Calculated properties

tetragonal Ir2HfGa (space group I4/mmm) | r2SCAN | shear modulus: 98.5 GPa | Young's modulus: 259 GPa | Poisson ratio: 0.32 | crystallographic density Dx: 16.9 g/cc | modulus of hydrostatic compression: 236 GPa | universal elastic anisotropy (AU): 0.63
Ca3Si4 (space group P63/m) | r2SCAN shifted to the HSE06 gap | refractive index for 589 nm light polarised normal to the c axis: 4.20 | n (E ∥ c, λ = 589 nm): 4.33
hexagonal Sr4Pd5Zn3 (space group P-6m2) | HISS | average DOS within approximately ±0.4 eV of the Fermi level: 0.302 states/eV per atom
monoclinic BaLaSb2Se6 (space group P2_1/c) | r2SCAN+rVV10 | per-atom electron population of the occupied Ba(5p) states: 6.0 | barium 5p band centre (filled states only, valence band top at zero): -13.24 eV | per-atom electron population of the occupied La(5d) states: 1.8 | per-atom electron population of the occupied La(4f) states: 0.2 | lanthanum 4f band centre (filled states only, valence band top at zero): -1.86 eV | per-atom electron population of the occupied Sb(5s) states: 1.9
orthorhombic Co6PdNi (space group Pmm2) | PET-OMat-S (machine-learned potential) | heat of formation: 0.03 eV/atom
YTaIr2Sb2 (space group Pmn21), 193Ir Mössbauer spectrum | r2SCAN | mean IS (vs. metallic Ir): 0.39 mm/s
amorphous Al48Si40La12 oxide | a learned potential | dens.: 3.084 g/cc | atom density: 73.686 atoms/nm³ | average cation coordination number: 4.509
rhombohedral Ba3Rh6PtB2 (space group R-3m) | r2SCAN | interband imaginary permittivity ε″ at 3 eV: 11 | interband imaginary permittivity ε″ at 5 eV: 8.0
ZrCrSi (space group Pnma) | r2SCAN + spin-orbit coupling | orbital moment of Zr for a-axis magnetisation: -0.003 Bohr magnetons
chalcopyrite CuGaTe2, [110] axis strained uniaxially by +1.5% | PBEsol | lowest ω_opt(Γ) (< 0 if imaginary): 56.06 cm-1
orthorhombic Na4AuTl (space group Fmmm) | r2SCAN (remark: metallic, and in good metals electrons carry most of the heat) | Pugh's ductility index (B/G): 2.75 | longitudinal acoustic velocity: 2.45 km s⁻¹ | speed of sound (transverse waves): 1.21 km s⁻¹ | average speed of sound: 1.36 km s⁻¹ | Debye temperature (ΘD): 136 K | theoretical minimum κL: 0.31 W/(m K)
tetragonal RhPtIn4 (space group P4/mmm) | r2SCAN | electronic DOS at the Fermi energy: 0.41 per eV per atom
orthorhombic YMgScS4 (space group Imma), conduction-band electrons | r2SCAN + spin-orbit coupling | maximum S²σ/τ at 300 K for abs(S) ≥ 100 μV/K: 2.9 ×10¹⁰ W/(m K² s) | maximum S²σ/τ at 600 K for abs(S) ≥ 100 μV/K: 22 ×10¹⁰ W/(m K² s)
TiC/SiGe(001) | r2SCAN with HSE06 band edges (remark: this method failed its lab check) | electron injection barrier: 0.56 eV | hole injection barrier: 0.47 eV
NaCl-type AgI | r2SCAN+D3(BJ) | one-third of the trace of the high-frequency dielectric tensor: 6.601 | orientationally averaged refractive index in the long-wavelength limit: 2.569 | refractive index difference ne − no: 0.000 [lab value: AgI (iodargyrite, P63mc): refractive index = 2.21 (at 589 nm); AgI (iodyrite, P63mc): size of the birefringence = 0.01 (single crystal, at 589 nm); AgI (phase not stated): electronic permittivity = 4.9]
hexagonal SrIn2P2 (space group P6_3/mmc) | r2SCAN+rVV10 and r2SCAN | conduction-band Fröhlich electron–phonon coupling constant: 0.230 | conduction-band polaron binding energy: 8.5 meV | effective mass of the electron polaron: 0.11 mₑ | Fröhlich coupling constant α for holes: 0.334 | hole-polaron binding energy Eb: 13 meV | polaron effective mass mp* (holes): 0.18 mₑ